{"formula": "SnSrCl₄", "sg": "I4̄m2", "xc": "r2SCAN meta-GGA", "band gap Eg neglecting spin-orbit coupling (r2SCAN) [eV]": 2.31}
{"formula": "V₂LaK₂CsO₈", "sg": "P2₁/m", "xc": "r2SCAN meta-GGA", "band gap Eg neglecting spin-orbit coupling (r2SCAN) [eV]": 4.14}
{"formula": "Ca₂P₆O₁₇", "sg": "P2₁", "xc": "r2SCAN meta-GGA", "band gap Eg neglecting spin-orbit coupling (r2SCAN) [eV]": 6.25}
{"formula": "C₅H₇Cl₃N₂O", "sg": "P2₁/c", "xc": "r2SCAN meta-GGA", "band gap Eg neglecting spin-orbit coupling (r2SCAN) [eV]": 2.65}
{"formula": "CaGaSnH", "sg": "P3m1", "xc": "r2SCAN meta-GGA", "band gap Eg neglecting spin-orbit coupling (r2SCAN) [eV]": 0.50}
{"formula": "Zn₃SrTl₄F₁₂", "sg": "Im3̄m", "xc": "r2SCAN meta-GGA", "band gap Eg neglecting spin-orbit coupling (r2SCAN) [eV]": 4.55}
{"formula": "HfMgF₆", "sg": "R3̄", "xc": "r2SCAN meta-GGA", "band gap Eg neglecting spin-orbit coupling (r2SCAN) [eV]": 8.52}
{"formula": "Zr₂Na₄Si₃O₁₂", "sg": "R3̄c", "xc": "r2SCAN meta-GGA", "band gap Eg neglecting spin-orbit coupling (r2SCAN) [eV]": 5.07}
{"formula": "C₁₂H₈Cl₄N₂", "sg": "C2/c", "xc": "r2SCAN meta-GGA", "band gap Eg neglecting spin-orbit coupling (r2SCAN) [eV]": 3.04}
{"formula": "titanium(IV) sulfate", "sg": "C2/m", "xc": "r2SCAN meta-GGA", "band gap Eg neglecting spin-orbit coupling (r2SCAN) [eV]": 2.53}
{"formula": "Cd₂BaK₂O₄", "sg": "C2/m", "xc": "r2SCAN meta-GGA", "band gap Eg neglecting spin-orbit coupling (r2SCAN) [eV]": 1.81}
{"formula": "SnIn₃Br₅", "sg": "P2₁2₁2₁", "xc": "r2SCAN meta-GGA", "band gap Eg neglecting spin-orbit coupling (r2SCAN) [eV]": 2.33}
{"formula": "MgBi₄Te₇", "sg": "P3̄m1", "xc": "r2SCAN meta-GGA", "band gap Eg neglecting spin-orbit coupling (r2SCAN) [eV]": 0.85}
{"formula": "Bi₂SrTe₄", "sg": "Cmcm", "xc": "r2SCAN meta-GGA", "band gap Eg neglecting spin-orbit coupling (r2SCAN) [eV]": 0.81}
{"formula": "MgInGaF6", "sg": "P312", "xc": "r2SCAN meta-GGA", "band gap Eg neglecting spin-orbit coupling (r2SCAN) [eV]": 4.14}
{"formula": "K5La4Si4O16F", "sg": "I-4", "xc": "r2SCAN meta-GGA", "band gap Eg neglecting spin-orbit coupling (r2SCAN) [eV]": 5.56}